When the point defect Al_Ge in Ge₂SiO₆ (space group No. 15) is calculated with r2SCAN with HSE06 band edges (remark: further charges may be stable), the no-phonon line energy for electron trapping by the defect in charge state 0 is 3.51 eV, the lattice relaxation energy for electron capture by the 0 charge state is 1.37 eV, the mean phonon energy E_ph for capture of an electron by the 0 charge state is 83 meV, the lower bound to the Huang-Rhys S factor for electron capture at a centre in charge state 0 is 16.5, the classical NMP barrier (e⁻ capture, initial charge state 0) is 0.84 eV and the luminescence peak if a centre of charge 0 captures an electron radiatively is 2.14 eV.

When the point defect Cr_Ta in B-tantalum pentoxide is calculated with r2SCAN with HSE06 band edges, the no-phonon line energy for electron trapping by the defect in charge state -1 is 2.43 eV, the lattice relaxation energy for electron capture by the -1 charge state is 1.11 eV, the mean phonon energy E_ph for capture of an electron by the -1 charge state is 82 meV, the lower bound to the Huang-Rhys S factor for electron capture at a centre in charge state -1 is 13.6, the classical NMP barrier (e⁻ capture, initial charge state -1) is 0.39 eV and the luminescence peak if a centre of charge -1 captures an electron radiatively is 1.32 eV.

When O vacancy in Sb4O4(SO4)(OH)2 (space group Pca21) (site 4a at 0.12 0.49 0.59) is calculated with r2SCAN with HSE06 band edges (remark: further charges may be stable), the 0–0 transition energy for hole capture starting from charge state +1 is 2.33 eV, the reorganisation energy λ for hole capture by a centre of charge +1 is 1.82 eV, the mean phonon energy E_ph for capture of a hole by the +1 charge state is 36 meV and the classical barrier ΔE_b for non-radiative hole capture in the +1 charge state is 0.04 eV.

We ran r2SCAN with HSE06 band edges on the point defect Mg_Al in Al₂CS (space group No. 122) (remark: further charges may be stable) and found that its no-phonon line energy for electron trapping by the defect in charge state 0 is 1.43 eV, its lattice relaxation energy for electron capture by the 0 charge state is 0.27 eV, its mean phonon energy E_ph for capture of an electron by the 0 charge state is 57 meV and its luminescence peak if a centre of charge 0 captures an electron radiatively is 1.16 eV.

We ran r2SCAN with HSE06 band edges on the point defect Ni_Ge in germanium nitride (space group No. 159) (site 6c at 0.08 0.51 0) (remark: further charges may be stable) and found that its no-phonon line energy for electron trapping by the defect in charge state 0 is 2.55 eV, its lattice relaxation energy for electron capture by the 0 charge state is 0.45 eV, its mean phonon energy E_ph for capture of an electron by the 0 charge state is 86 meV, its lower bound to the Huang-Rhys S factor for electron capture at a centre in charge state 0 is 5.3, its classical NMP barrier (e⁻ capture, initial charge state 0) is 2.43 eV and its luminescence peak if a centre of charge 0 captures an electron radiatively is 2.09 eV.

We ran r2SCAN with HSE06 band edges on the point defect Mg_La in Ruddlesden-Popper Al₂La₂SrO₇ (remark: further charges may be stable) and found that its no-phonon line energy for electron trapping by the defect in charge state 0 is 3.60 eV, its lattice relaxation energy for electron capture by the 0 charge state is 1.06 eV, its mean phonon energy E_ph for capture of an electron by the 0 charge state is 44 meV, its lower bound to the Huang-Rhys S factor for electron capture at a centre in charge state 0 is 24.3, its classical NMP barrier (e⁻ capture, initial charge state 0) is 1.52 eV and its luminescence peak if a centre of charge 0 captures an electron radiatively is 2.54 eV.

We ran r2SCAN with HSE06 band edges on Al on Ge's site in Sn7GeO16 (space group Immm) (remark: further charges may be stable) and found that its no-phonon line energy for electron trapping by the defect in charge state 0 is 1.91 eV, its lattice relaxation energy for electron capture by the 0 charge state is 1.02 eV, its mean phonon energy E_ph for capture of an electron by the 0 charge state is 61 meV, its lower bound to the Huang-Rhys S factor for electron capture at a centre in charge state 0 is 16.9, its classical NMP barrier (e⁻ capture, initial charge state 0) is 0.19 eV and its luminescence peak if a centre of charge 0 captures an electron radiatively is 0.88 eV.

When the point defect Nb_Ga in indium gallium zinc oxide (space group No. 160) is calculated with DD-RSH-CAM (remark: further charges may be stable), the 0–0 transition energy for hole capture starting from charge state +1 is 3.80 eV, the reorganisation energy λ for hole capture by a centre of charge +1 is 1.05 eV, the mean phonon energy E_ph for capture of a hole by the +1 charge state is 82 meV, the Huang–Rhys factor (lower bound) for hole capture in the +1 charge state is 12.7, the classical barrier ΔE_b for non-radiative hole capture in the +1 charge state is 1.80 eV and the emission peak energy for radiative hole capture in charge state +1 is 2.75 eV.

When the point defect Sn_Ga in potassium gallium hydride (space group No. 62) is calculated with r2SCAN with HSE06 band edges (remark: further charges may be stable), the 0–0 transition energy for hole capture starting from charge state -1 is 3.95 eV, the reorganisation energy λ for hole capture by a centre of charge -1 is 1.11 eV, the mean phonon energy E_ph for capture of a hole by the -1 charge state is 84 meV, the classical barrier ΔE_b for non-radiative hole capture in the -1 charge state is 1.83 eV, the emission peak energy for radiative hole capture in charge state -1 is 2.84 eV and the PL FWHM (300 K, hole capture, initial charge -1) is 0.75 eV.

When the point defect Al_Si in hafnon (hafnium silicate) is calculated with r2SCAN with HSE06 band edges (remark: further charges may be stable), the no-phonon line energy for electron trapping by the defect in charge state 0 is 6.09 eV, the lattice relaxation energy for electron capture by the 0 charge state is 1.23 eV, the mean phonon energy E_ph for capture of an electron by the 0 charge state is 61 meV, the lower bound to the Huang-Rhys S factor for electron capture at a centre in charge state 0 is 20.2, the classical NMP barrier (e⁻ capture, initial charge state 0) is 4.79 eV and the luminescence peak if a centre of charge 0 captures an electron radiatively is 4.86 eV.

We ran r2SCAN+rVV10 with HSE06 band edges on Ni on Zn's site in HgZnSe2 (space group I-42d) and found that its no-phonon line energy for electron trapping by the defect in charge state +1 is 0.78 eV, its lattice relaxation energy for electron capture by the +1 charge state is 0.21 eV, its mean phonon energy E_ph for capture of an electron by the +1 charge state is 18 meV, its lower bound to the Huang-Rhys S factor for electron capture at a centre in charge state +1 is 12.1, its classical NMP barrier (e⁻ capture, initial charge state +1) is 0.37 eV and its luminescence peak if a centre of charge +1 captures an electron radiatively is 0.56 eV.

When the point defect F_O in Mo₄La₃O₁₆F (space group No. 2) (site 2i at 0.45 0.83 0.0) is calculated with r2SCAN with HSE06 band edges, the 0–0 transition energy for hole capture starting from charge state 0 is 4.00 eV, the reorganisation energy λ for hole capture by a centre of charge 0 is 1.17 eV, the mean phonon energy E_ph for capture of a hole by the 0 charge state is 79 meV, the classical barrier ΔE_b for non-radiative hole capture in the 0 charge state is 1.72 eV, the emission peak energy for radiative hole capture in charge state 0 is 2.83 eV and the PL FWHM (300 K, hole capture, initial charge 0) is 0.75 eV.

When F on O's site in C16H16O5S (space group P-1) (site 2i at 0.1 0.23 0.45) is calculated with r2SCAN+rVV10 with HSE06 band edges (remark: further charges may be stable), the no-phonon line energy for electron trapping by the defect in charge state +1 is 2.70 eV, the lattice relaxation energy for electron capture by the +1 charge state is 0.33 eV, the mean phonon energy E_ph for capture of an electron by the +1 charge state is 119 meV, the classical NMP barrier (e⁻ capture, initial charge state +1) is 4.24 eV, the luminescence peak if a centre of charge +1 captures an electron radiatively is 2.37 eV and the emission bandwidth at 300 K for electron capture by a center of charge +1 is 0.47 eV.

When the point defect Li_Sr in SnSrTeO₆ (space group No. 149) is calculated with r2SCAN with HSE06 band edges (remark: further charges may be stable), the no-phonon line energy for electron trapping by the defect in charge state 0 is 3.17 eV, the lattice relaxation energy for electron capture by the 0 charge state is 1.23 eV, the luminescence peak if a centre of charge 0 captures an electron radiatively is 1.94 eV and the emission bandwidth at 300 K for electron capture by a center of charge 0 is 0.70 eV.

We ran r2SCAN+rVV10 with HSE06 band edges on substitutional vanadium on the Ge site in Ge₃SeS₂ (space group No. 11) (site 2e at 0.26 0.25 0.49) (remark: further charges may be stable) and found that its 0–0 transition energy for hole capture starting from charge state -2 is 0.56 eV, its reorganisation energy λ for hole capture by a centre of charge -2 is 0.11 eV, its mean phonon energy E_ph for capture of a hole by the -2 charge state is 34 meV, its classical barrier ΔE_b for non-radiative hole capture in the -2 charge state is 0.44 eV, its emission peak energy for radiative hole capture in charge state -2 is 0.45 eV and its PL FWHM (300 K, hole capture, initial charge -2) is 0.19 eV.

When the point defect v_O in X2-yttrium orthosilicate (space group No. 15) (site 8f at 0.09 0.5 0.14) is calculated with r2SCAN with HSE06 band edges (remark: further charges may be stable), the no-phonon line energy for electron trapping by the defect in charge state +1 is 3.28 eV, the lattice relaxation energy for electron capture by the +1 charge state is 1.36 eV, the mean phonon energy E_ph for capture of an electron by the +1 charge state is 66 meV, the lower bound to the Huang-Rhys S factor for electron capture at a centre in charge state +1 is 20.6, the classical NMP barrier (e⁻ capture, initial charge state +1) is 0.68 eV and the luminescence peak if a centre of charge +1 captures an electron radiatively is 1.92 eV.

When the point defect Si_N in disilicon dinitride oxide (space group No. 36) is calculated with r2SCAN with HSE06 band edges (remark: further charges may be stable), the no-phonon line energy for electron trapping by the defect in charge state 0 is 3.45 eV, the lattice relaxation energy for electron capture by the 0 charge state is 1.04 eV, the mean phonon energy E_ph for capture of an electron by the 0 charge state is 71 meV, the lower bound to the Huang-Rhys S factor for electron capture at a centre in charge state 0 is 14.7 and the luminescence peak if a centre of charge 0 captures an electron radiatively is 2.41 eV.

When Ga vacancy in GaSe (space group P-6m2) (site 2g at 0 0 0.08) is calculated with r2SCAN+rVV10 with HSE06 band edges (remark: further charges may be stable), the 0–0 transition energy for hole capture starting from charge state -2 is 1.60 eV, the reorganisation energy λ for hole capture by a centre of charge -2 is 0.34 eV, the mean phonon energy E_ph for capture of a hole by the -2 charge state is 13 meV, the Huang–Rhys factor (lower bound) for hole capture in the -2 charge state is 26.8, the classical barrier ΔE_b for non-radiative hole capture in the -2 charge state is 1.19 eV and the emission peak energy for radiative hole capture in charge state -2 is 1.27 eV.

When the point defect Cl_O in Sc₄Ba₃O₉ (space group No. 166) (site 18h at 0.16 0.84 0.78) is calculated with r2SCAN with HSE06 band edges (remark: further charges may be stable), the 0–0 transition energy for hole capture starting from charge state 0 is 4.21 eV, the reorganisation energy λ for hole capture by a centre of charge 0 is 0.86 eV, the mean phonon energy E_ph for capture of a hole by the 0 charge state is 54 meV, the Huang–Rhys factor (lower bound) for hole capture in the 0 charge state is 15.7, the classical barrier ΔE_b for non-radiative hole capture in the 0 charge state is 3.28 eV and the emission peak energy for radiative hole capture in charge state 0 is 3.35 eV.

When the point defect Re_W in ordered W₀.₈₇₅Mo₀.₁₂₅Se₂ (space group No. 187) (site 3k at 0.83 0.17 0.5) is calculated with r2SCAN+rVV10 with HSE06 band edges, the 0–0 transition energy for hole capture starting from charge state 0 is 0.94 eV, the reorganisation energy λ for hole capture by a centre of charge 0 is 0.21 eV, the mean phonon energy E_ph for capture of a hole by the 0 charge state is 18 meV, the Huang–Rhys factor (lower bound) for hole capture in the 0 charge state is 11.8, the classical barrier ΔE_b for non-radiative hole capture in the 0 charge state is 0.62 eV and the emission peak energy for radiative hole capture in charge state 0 is 0.73 eV.

We ran r2SCAN with HSE06 band edges on the point defect Si_Li in Li₂Rb₂SiO₄ (space group No. 2) (site 2i at 0.43 0.19 0.44) (remark: further charges may be stable) and found that its no-phonon line energy for electron trapping by the defect in charge state +3 is 3.08 eV, its lattice relaxation energy for electron capture by the +3 charge state is 2.04 eV, its mean phonon energy E_ph for capture of an electron by the +3 charge state is 25 meV, its lower bound to the Huang-Rhys S factor for electron capture at a centre in charge state +3 is 81.0, its classical NMP barrier (e⁻ capture, initial charge state +3) is 0.13 eV and its luminescence peak if a centre of charge +3 captures an electron radiatively is 1.04 eV.

We ran r2SCAN with HSE06 band edges on interstitial O in TiSn9O20 (space group C2/m) and found that its no-phonon line energy for electron trapping by the defect in charge state +1 is 2.38 eV, its lattice relaxation energy for electron capture by the +1 charge state is 0.97 eV, its mean phonon energy E_ph for capture of an electron by the +1 charge state is 67 meV, its lower bound to the Huang-Rhys S factor for electron capture at a centre in charge state +1 is 14.6, its classical NMP barrier (e⁻ capture, initial charge state +1) is 0.51 eV and its luminescence peak if a centre of charge +1 captures an electron radiatively is 1.41 eV.

We ran r2SCAN with HSE06 band edges on the point defect Cl_S in yttrium thiophosphate (space group No. 142) (site 32g at 0.09 0.11 0.0) (remark: further charges may be stable) and found that its 0–0 transition energy for hole capture starting from charge state -1 is 1.83 eV, its reorganisation energy λ for hole capture by a centre of charge -1 is 0.76 eV, its mean phonon energy E_ph for capture of a hole by the -1 charge state is 30 meV, its Huang–Rhys factor (lower bound) for hole capture in the -1 charge state is 25.8, its classical barrier ΔE_b for non-radiative hole capture in the -1 charge state is 0.37 eV and its emission peak energy for radiative hole capture in charge state -1 is 1.07 eV.

We ran r2SCAN+rVV10 with HSE06 band edges on the point defect Nb_W in tungsten dichloride dioxide (space group No. 26) and found that its no-phonon line energy for electron trapping by the defect in charge state 0 is 2.07 eV, its lattice relaxation energy for electron capture by the 0 charge state is 1.39 eV, its mean phonon energy E_ph for capture of an electron by the 0 charge state is 36 meV, its lower bound to the Huang-Rhys S factor for electron capture at a centre in charge state 0 is 38.9 and its luminescence peak if a centre of charge 0 captures an electron radiatively is 0.68 eV.

When the point defect Zr_Y in YBS₃O₁₂ (space group No. 15) is calculated with r2SCAN with HSE06 band edges, the 0–0 transition energy for hole capture starting from charge state 0 is 4.55 eV, the reorganisation energy λ for hole capture by a centre of charge 0 is 0.97 eV, the mean phonon energy E_ph for capture of a hole by the 0 charge state is 106 meV, the Huang–Rhys factor (lower bound) for hole capture in the 0 charge state is 9.1, the classical barrier ΔE_b for non-radiative hole capture in the 0 charge state is 3.33 eV and the emission peak energy for radiative hole capture in charge state 0 is 3.59 eV.

When the point defect Ptᵢ in beta-silicon nitride is calculated with HSE (remark: further charges may be stable), the no-phonon line energy for electron trapping by the defect in charge state +1 is 3.91 eV, the lattice relaxation energy for electron capture by the +1 charge state is 1.41 eV, the mean phonon energy E_ph for capture of an electron by the +1 charge state is 55 meV, the classical NMP barrier (e⁻ capture, initial charge state +1) is 1.11 eV, the luminescence peak if a centre of charge +1 captures an electron radiatively is 2.50 eV and the emission bandwidth at 300 K for electron capture by a center of charge +1 is 0.74 eV.

We ran r2SCAN+rVV10 with HSE06 band edges on the point defect F_S in ordered Mg₀.₂Cd₀.₈S (space group No. 160) (site 3a at 0 0 0.35) and found that its 0–0 transition energy for hole capture starting from charge state -1 is 2.00 eV, its reorganisation energy λ for hole capture by a centre of charge -1 is 0.78 eV, its mean phonon energy E_ph for capture of a hole by the -1 charge state is 26 meV, its Huang–Rhys factor (lower bound) for hole capture in the -1 charge state is 29.6, its classical barrier ΔE_b for non-radiative hole capture in the -1 charge state is 0.47 eV and its emission peak energy for radiative hole capture in charge state -1 is 1.21 eV.

When S on As's site in SrAs (space group P-62m) (site 4h at 1/3 2/3 0.21) is calculated with r2SCAN+rVV10 with HSE06 band edges (remark: further charges may be stable), the no-phonon line energy for electron trapping by the defect in charge state 0 is 0.45 eV, the lattice relaxation energy for electron capture by the 0 charge state is 0.36 eV, the mean phonon energy E_ph for capture of an electron by the 0 charge state is 18 meV, the lower bound to the Huang-Rhys S factor for electron capture at a centre in charge state 0 is 19.9 and the classical NMP barrier (e⁻ capture, initial charge state 0) is 0.01 eV.

We ran r2SCAN with HSE06 band edges on the point defect v_O in Zn₄O₉As₂ (space group No. 14) (site 4e at 0.49 0.17 0.01) (remark: further charges may be stable) and found that its 0–0 transition energy for hole capture starting from charge state 0 is 2.20 eV, its reorganisation energy λ for hole capture by a centre of charge 0 is 1.26 eV, its mean phonon energy E_ph for capture of a hole by the 0 charge state is 34 meV, its Huang–Rhys factor (lower bound) for hole capture in the 0 charge state is 37.0, its classical barrier ΔE_b for non-radiative hole capture in the 0 charge state is 0.18 eV and its emission peak energy for radiative hole capture in charge state 0 is 0.94 eV.

We ran r2SCAN with HSE06 band edges on the point defect Hᵢ in strontium tungstate (space group No. 125) and found that its 0–0 transition energy for hole capture starting from charge state -1 is 3.89 eV, its reorganisation energy λ for hole capture by a centre of charge -1 is 2.38 eV, its emission peak energy for radiative hole capture in charge state -1 is 1.51 eV and its PL FWHM (300 K, hole capture, initial charge -1) is 0.88 eV.

When Y on Th's site in BaThBr6 (space group Pmma) is calculated with r2SCAN+rVV10 with HSE06 band edges (remark: further charges may be stable), the no-phonon line energy for electron trapping by the defect in charge state 0 is 3.01 eV, the lattice relaxation energy for electron capture by the 0 charge state is 1.10 eV, the mean phonon energy E_ph for capture of an electron by the 0 charge state is 17 meV, the lower bound to the Huang-Rhys S factor for electron capture at a centre in charge state 0 is 65.4, the classical NMP barrier (e⁻ capture, initial charge state 0) is 0.83 eV and the luminescence peak if a centre of charge 0 captures an electron radiatively is 1.91 eV.

When Si vacancy in CaAl2SiO6 (space group Cc) is calculated with r2SCAN with HSE06 band edges (remark: further charges may be stable), the no-phonon line energy for electron trapping by the defect in charge state -2 is 3.63 eV, the lattice relaxation energy for electron capture by the -2 charge state is 1.22 eV, the mean phonon energy E_ph for capture of an electron by the -2 charge state is 62 meV, the lower bound to the Huang-Rhys S factor for electron capture at a centre in charge state -2 is 19.6, the classical NMP barrier (e⁻ capture, initial charge state -2) is 1.20 eV and the luminescence peak if a centre of charge -2 captures an electron radiatively is 2.42 eV.